Calculated properties

Calculations on orthorhombic BaRuN$_{3}$ (Cmcm) with r2SCAN yield a permittivity at 633 nm (ε1) of -2.7 and a permittivity at 633 nm (ε2) of 14. With r2SCAN, we obtain for hexagonal La$_{2}$PdAuGe$_{2}$ (P-6m2) a permittivity at 633 nm (ε1) of -3.1 and a permittivity at 633 nm (ε2) of 8.5. With r2SCAN, we obtain for tetragonal Y$_{2}$TiPd$_{9}$ (P4/mmm) a permittivity at 633 nm (ε1) of 2.9 and a permittivity at 633 nm (ε2) of 28. With r2SCAN, we obtain for rhombohedral Mn$_{3}$Co$_{3}$Si$_{2}$ (R3m) a permittivity at 633 nm (ε1) of 12 and a permittivity at 633 nm (ε2) of 19. Calculations on tetragonal AmSi$_{2}$ (americium disilicide) (I4$_{1}$/amd) with r2SCAN yield a permittivity at 633 nm (ε1) of 1.1 and a permittivity at 633 nm (ε2) of 22. With r2SCAN, we obtain for Ru2HoP2 (I4/mmm, no. 139) a permittivity at 633 nm (ε1) of 4.6 and a permittivity at 633 nm (ε2) of 14. Calculations on tetragonal Y$_{2}$RuZn (P4/mmm) with r2SCAN yield a permittivity at 633 nm (ε1) of -0.60 and a permittivity at 633 nm (ε2) of 14. With r2SCAN, we obtain for orthorhombic LaCu$_{3}$Zn$_{2}$ (Cmcm) a permittivity at 633 nm (ε1) of -6.9 and a permittivity at 633 nm (ε2) of 16. With r2SCAN, we obtain for AgCa2N (R3m, no. 160) a permittivity at 633 nm (ε1) of 5.6 and a permittivity at 633 nm (ε2) of 5.1. Calculations on cubic TiNbRu$_{2}$ (Fm-3m) with r2SCAN yield a permittivity at 633 nm (ε1) of 21 and a permittivity at 633 nm (ε2) of 25. Calculations on bismuth-I with r2SCAN+rVV10 yield a permittivity at 633 nm (ε1) of -23 and a permittivity at 633 nm (ε2) of 48. With r2SCAN, we obtain for rhombohedral La$_{3}$Co$_{2}$ (R-3c) a permittivity at 633 nm (ε1) of -0.01 and a permittivity at 633 nm (ε2) of 25.